tetragonal Ta4Ge3As5 (P-42m)
functional: DFT-PBEsol
unit-cell volume (12 atoms): 201.2 Å³
volume per atom: 16.77 Å³